Compound; Symmetry; System; Method; Remark; Result
Nb2W2RuC5; P3m1; -; rSCAN; -; electronic DOS in a window of about ±0.2 eV centered on the Fermi energy 0.344 states/eV per atom
Zn2In3; P-3m1; -; WC; -; electronic DOS in a window of about ±0.2 eV centered on the Fermi energy 0.397 states/eV per atom
CuO; P42/mmc; +1.2% uniaxial strain along [001]; HSE06 hybrid DFT; -; "electronic DOS in a window of about ±0.2 eV centered on the Fermi energy 0.382 states/eV per atom; average electron speed at the Fermi level 3.930 10⁵ m/s"
WPd2Pt; I4/mmm; -; DFT (PBEsol); -; "electronic DOS in a window of about ±0.2 eV centered on the Fermi energy 0.575 states/eV per atom; average electron speed at the Fermi level 4.691 10⁵ m/s"
Y2C electride; R-3m; +0.75% biaxial strain in the (10-10) plane; DFT (PBEsol); -; "electronic DOS in a window of about ±0.2 eV centered on the Fermi energy 0.930 states/eV per atom; average electron speed at the Fermi level 2.307 10⁵ m/s; strain-induced change in total energy 0.915 meV atom⁻¹; mean biaxial stress (tension positive) 0.906 GPa"
Ru2Ir3Co; Amm2; +1% axial strain in the [100] direction; DFT (PBEsol); -; "electronic DOS in a window of about ±0.2 eV centered on the Fermi energy 1.107 states/eV per atom; spin polarisation in the vicinity of the Fermi level 3.36 %; largest on-site spin moment 0.874 Bohr magnetons; strain-induced change in total energy 2.220 meV atom⁻¹; uniaxial stress σ (positive in tension) 5.320 GPa"
CrPt7; I4/mmm; +3% axial strain in the [001] direction; revTPSS; -; "electronic DOS in a window of about ±0.2 eV centered on the Fermi energy 1.397 states/eV per atom; spin polarisation in the vicinity of the Fermi level 31.66 %; largest on-site spin moment 2.728 Bohr magnetons"
Y4Al2O; I4/mmm; (100)-oriented surface, 6.8 Å thick; HSE06 hybrid DFT; -; electronic DOS in a window of about ±0.2 eV centered on the Fermi energy 0.705 states/eV per atom
CaLaPt; Cmcm; -; optB86b-vdW; -; electronic DOS in a window of about ±0.2 eV centered on the Fermi energy 0.835 states/eV per atom
Fe6InGe; P4/mmm; +3% shear strain between [110] and [001]; HSE06 hybrid DFT; doubtful: it relaxed to a cell whose proportions differ from the given one's by over 8%; "electronic DOS in a window of about ±0.2 eV centered on the Fermi energy 0.416 states/eV per atom; spin polarisation in the vicinity of the Fermi level -49.95 %; largest on-site spin moment 3.179 Bohr magnetons; strain-induced change in total energy 3.763 meV atom⁻¹; tangential stress 2.865 GPa"
YRu; Pm-3m; -2.25% strain along the [111] axis, no transverse cell relaxation; M11-L; -; "electronic DOS in a window of about ±0.2 eV centered on the Fermi energy 0.566 states/eV per atom; average electron speed at the Fermi level 7.937 10⁵ m/s"
TaNb2Si2; P4/mbm; -; DFT-LDA; -; electronic DOS in a window of about ±0.2 eV centered on the Fermi energy 0.622 states/eV per atom